Simulation summary

compound; symmetry; functional; remark; result
AlPt5; P4/mmm; DFT-PBEsol; -; cell volume V (6 atoms) 88.26 Å³
Hg2Ag3; C2/m; SOGGA; -; "cell volume V 180.3 Å³; number of atoms in the cell 10"
SnGeIn2O5; P3m1; r2SCAN+rVV10; -; "cell volume V 124.9 Å³; number of atoms in the cell 9"
Mn3CdSe2Te2; R3m; DFT-PBEsol; not the ground state; "cell volume V (hexagonal axes) 677.3 Å³; number of atoms in the cell 24"
MnCa2O3; Immm; DFT-PBEsol; -; cell volume V (12 atoms) 147.1 Å³
LuCaRbF6; P-6; TM; -; cell volume V (9 atoms) 121.2 Å³
Mn2CoPb3; Cmmm; DFT-r2SCAN; -; cell volume V (12 atoms) 264.5 Å³
Heusler InFeCo2; Fm-3m; DFT-PBEsol; -; "cell volume V 203.7 Å³; number of formula units Z 4"